Crystal; Symmetry; Theory; Film's extinction coefficient k at 365 nm; Film's refractive index n at 365 nm
GeHfNi; F-43m; r2SCAN with the gap of HSE06, with independent particles; 1.97; 4.21